Computed values

monoclinic LaAg5Ba2Se5S (space group Cm), +0.5% (010) biaxial strain by PBEsol (remark: doubtful) → mean electronic relative permittivity 8.484, long-wavelength refractive index (mean over directions) 2.913